orthorhombic ZnCN2 in Cmc21, No. 36 was studied in r2SCAN+rVV10, where its net moment per formula unit equals 0.00 μB.
rhombohedral PbVF6 in R-3m, No. 166 was studied in hybrid DFT (HSE06) (remark: another spin order may be lower), where its total magnetic moment per formula unit equals 1.00 μB.
MgRu2O6 in P42/mnm was studied in hybrid DFT (HSE06), where its M_tot equals 0.00 μB per formula unit.
Within DFT (r2SCAN), Ba3AgRu2O9 in P63/mmc is found to have a magnetic moment per formula unit of 0.00 μB.